First-principles data

- Y5NiPb3 in #193: r2SCAN bulk modulus 62 GPa